* Ti3Te5 (P-1, #2), P substituting for Te (site 4 of 5), 1 in every 20 substituted: BEEF-vdW density of states within about 0.4 eV of the Fermi level 0.722 states/eV per atom
* Y2CoNiC (P4/mmm, #123): r2SCAN interband ε2 (0.5 eV) 41, interband ε2 (0.75 eV) 35, interband ε2 (1 eV) 23, interband ε2 (1.25 eV) 22, interband ε2 (1.5 eV) 19, interband ε2 (2 eV) 14
* BaMg2(AsO4)2 (R-3, #148): r2SCAN rms displacement along one axis at 298 K (Ba) 0.107 Å, rms displacement along one axis at 298 K (Mg) 0.079 Å, rms displacement along one axis at 298 K (As) 0.069 Å, rms displacement along one axis at 298 K (O) 0.091 Å
* GeO2N (Pm, #6): r²SCAN+rVV10 shear modulus 17.2 GPa, Young's modulus 42.2 GPa, Poisson ratio 0.23, density 3.48 g/cm³, hydrostatic bulk modulus 14.8 GPa, universal anisotropy index 8.7
* TaS4 (C2/c), electrons: r²SCAN + spin-orbit coupling (remark: The undoped crystal's own electrons and holes change the coefficient by 10 μV/K or more up to 10¹⁸ per cm³ at 600 K and up to 10¹⁹ at 900 K, and the second set's often at heavier doping and lower temperature too. Those values hang on the gap, and on giving electrons and holes the same relaxation time. r2SCAN usually makes a gap too narrow. HSE06 gives these bands a gap of 1.29 eV) highest power factor over relaxation time (with a coefficient of at least 100 microvolt per K, 300 K) 9.8 ×10¹⁰ W/(m K² s)
* Mg3Ni6Si2 (Im-3m, #229): r2SCAN permittivity at 633 nm (ε1) -7.7, permittivity at 633 nm (ε2) 19
* trigonal La2O3(01-11) with a tetragonal MnIr(110) overlayer: r²SCAN+rVV10 (remark: this method failed a lab check: work of separation) work of separation 1.50 J/m²
* CdInSbS (R3m, #160): r²SCAN+rVV10 percent change of axes for 1 percent of volume (a) 0.34, percent change of axes for 1 percent of volume (c) 0.32
* chalcopyrite InGaP2: r²SCAN+rVV10 bulk modulus 80 GPa
* V12RuSi3 (Pmmm): r2SCAN field gradient Vzz (Ru) 2.20 ×10²¹ V/m², field gradient's asymmetry (Ru) 0.34, quadrupole coupling size (Ru) 24.5 MHz, highest NQR line (Ru) 7.19 MHz
* CdSiSb2 (I-42d, #122), Cd-on-Sb antisite defect: r²SCAN+rVV10 with HSE06 band edges zero phonon line (electron capture at charge 0) 0.53 eV, relaxation energy (electron capture at charge 0) 0.30 eV, mean phonon energy (electron capture at charge 0) 13 meV, lower bound on the Huang Rhys factor (electron capture at charge 0) 23.2, classical barrier to nonradiative capture (electron capture at charge 0) 0.04 eV
* BaCu2AlS4 (I222, #23): HSE06 calculated least direct gap 0.89 eV
* NaCu3O2 (R-3m, #166): r²SCAN+U net magnetic moment 0.00 μB per atom
* C30H34P2S2 (P1, #1): r²SCAN+rVV10 nearest neighbours (C–H) 1.08 Å, nearest neighbours (C–C) 1.36 Å, nearest neighbours (C–P) 1.81 Å, nearest neighbours (P–S) 1.95 Å
* Sb4As3Se (Pm, #6): r²SCAN+rVV10 absorption of a small sphere in water (400 to 700 nm) 8.1 μm²/μm³, absorption of a small sphere in water (700 to 1350 nm) 2.2 μm²/μm³
* ZrAs2Te (Pm, #6): r²SCAN+rVV10 (remark: elastically unstable) density 6.05 g/cm³
* spinel MgRh2O4 (Fd-3m), (311) surface: r2SCAN surface energy 1.94 J/m²
* cubic Ar(110)/orthorhombic BaMgF4(010) heterostructure: r²SCAN+rVV10 with HSE06 band edges valence offset (film less substrate) -0.905 eV, conduction offset (film less substrate) 0.0417 eV
* Bi3Sb2 (Cm): r²SCAN+rVV10 shear modulus 20.4 GPa, Young's modulus 51.7 GPa, Poisson ratio 0.26, density 8.58 g/cm³, hydrostatic bulk modulus 33.1 GPa, universal anisotropy index 2.5
* NaAgCl2 (R-3m, #166): r2SCAN distance to the next valence band 0.00 eV
* Ag12In6Sn (R-3), neutral In vacancy, 38-atom cell, from the pure elements: MACE-MPA-0 (machine-learned potential) formation energy 0.16 eV
* Ag4SrAs2 (R-3m, #166): PBEsol density of states within about 0.2 eV of the Fermi level 0.125 states/eV per atom
* Ba2PbV6O18 (C222, #21): WC (remark: doubtful: it includes the strain energy of another functional's geometry) formation energy -2.42 eV per atom
* MgHg3Se4 (Pc, #7): r2SCAN volume 28.8 Å³ per atom
* BaScPt2Zn (I-4m2, #119): r2SCAN resistivity times mean free path along worst axis 21.8 ×10⁻¹⁶ Ω m²
* 3R-MoTe2 (R3m, #160), F substituting for Te, on the 3a site, fractional coordinates 0, 0, 0.25: r²SCAN+rVV10 with HSE06 band edges unpaired electrons (charge +1) 0.00, unpaired electrons (charge 0) 1, unpaired electrons (charge -1) 0.00
* Pd8Sn2Bi (C2/m): r2SCAN nearest neighbours (Pd–Sn) 2.66 Å, nearest neighbours (Pd–Bi) 2.77 Å
* CsInVCl6 (P312, #149): PBEsol (remark: not the ground state) bulk modulus 18 GPa
* ScCoRh2B (P4/mmm, #123): r²SCAN + spin-orbit coupling spin magnetisation 0.18 T
* BiGaTe3 (Cmc21, #36): rVV10 volume 36.0 Å³ per atom
* Zr2NbGe2 (P4/mbm, #127): r2SCAN elastic constant (C11) 285 GPa, elastic constant (C12) 95.9 GPa, elastic constant (C13) 92.1 GPa, elastic constant (C33) 230 GPa, elastic constant (C44) 112 GPa, elastic constant (C66) 92.7 GPa
* CaPd4In6 (I-42m, #121): r2SCAN shear modulus 30.0 GPa, Young's modulus 80.5 GPa, Poisson ratio 0.34, density 7.88 g/cm³, hydrostatic bulk modulus 85.4 GPa, universal anisotropy index 0.22